Compound & Symmetry & Case & Theory & Remark & Result & experiment \\
\hline
SrGa7P & I4mm, tetragonal & wavelength: 532, thickness: 10 & PBEsol & - & CIELAB yellow-blue coordinate b* 0.00; chroma C* 1; solar absorption efficiency of a flat surface 22 %; light transmittance τ_v of a layer of thickness 10 nm under daylight illumination 10 %; spectral width of the hyperbolic region 0.00 eV; reflectivity difference ΔR between polarisations at λ = 532 nm 2 points & - \\
Gd2Mg8Bi7 & R-3m, rhombohedral & - & r2SCAN+rVV10 & - & volume 29 Å^3/atom & - \\
D022 tantalum trialuminide & - & under biaxial strain of -2.4% in the (110) plane & PBEsol & - & minimum optical phonon frequency ω_min at the Γ point (imaginary modes negative) 174.5 1/cm & - \\
TiNiGe & F-43m, cubic & fixed TiNiSn cell & LDA & - & magnetic moment per atom 0.0 μB per atom & - \\
Ta2AuBe2 & P4/mbm, tetragonal & - & PBEsol, at 300 K with vibrations & - & finite-temperature volume V at room temperature (DFT-PBEsol, vibrations included) 13.48 Å^3/atom & - \\
Ca3NSb & Pm-3m, cubic & - & PBE0@PBE & - & calculated energy gap 2.0 eV & - \\
AuTiF5 & C2, monoclinic & - & r²SCAN & - & ρ_calc 5.28 g/cc; formation energy ΔE_cp relative to the most competing phases 90 meV/atom; atomisation energy per atom 4.51 eV atom⁻¹ & - \\
bismuth orthotantalate & P21/c, monoclinic & - & r²SCAN & - & ρ_calc 9.22 g/cc; atomisation energy per atom 6.01 eV atom⁻¹ & BiTaO4 (phase not stated): density = 9.149 g/cm³ (from XRD lattice parameters) \\
NaPdGa & Pnma, orthorhombic & - & r²SCAN & - & ρ_calc 5.89 g/cc; formation energy ΔE_cp relative to the most competing phases 31 meV/atom; atomisation energy per atom 3.10 eV atom⁻¹; density of states at the Fermi energy 0.33 per eV per atom & - \\
tantalum(IV) selenide & P63/mmc, hexagonal & 2D sheet, N = 3 layers & WC & doubtful: it includes the strain energy of another functional's geometry & energy of cleavage 0.1 J/m² & - \\
lithium rhenate(VII) & P2/c, monoclinic & - & r²SCAN & - & mean effective mass m* of the heavier charge carrier 3.34 m0; ⟨m*⟩(heavier carrier)/⟨m*⟩(lighter carrier) 1.77 & - \\
ZrIr3B4 & P63/m, hexagonal & - & r²SCAN & - & ρ_calc 13.44 g/cc; formation energy ΔE_cp relative to the most competing phases 4 meV/atom; atomisation energy per atom 7.05 eV atom⁻¹; density of states at the Fermi energy 0.32 per eV per atom & - \\
Cs3Ag3Sb2 & R-3m & - & HSE06 & - & calculated minimum vertical gap between the valence and conduction bands 1.97 eV & - \\
BiAuSeBr2 & Cmcm, orthorhombic & - & r2SCAN+D4 & - & magnetic moment per atom 0.0 μB per atom & - \\
LaMgPTe & P63mc, hexagonal & - & r²SCAN & - & calculated energy gap 1.3 eV & - \\
α-elemental tin & - & - & PBEsol & - & DOS within ~0.2 eV of E_F 0.070 states/eV per atom; Hill shear modulus 21.14 GPa; Young's modulus (Voigt–Reuss–Hill average) 54.35 GPa; second-order elastic constant C11 62.32 GPa; second-order elastic constant C12 32.10 GPa; second-order elastic constant C44 26.48 GPa & C11 = 69 GPa (semiconducting form), C12 = 29 GPa (diamond), C44 = 36.2 GPa (semiconducting form); Sn (I41/amd): Young's modulus = 44.3 GPa (298 K); Sn (tetragonal, I41/amd): shear modulus = 18.4 GPa \\